First-principles data

| compound | space group | method | remark | OsAl–NiAl mixing energy (Pm-3m endmembers as reference) [meV per atom] |
|---|---|---|---|---|
| Al4Os3Ni | Im-3m, no. 229 | WC | doubtful: it includes the strain energy of another functional's geometry | -5.799 |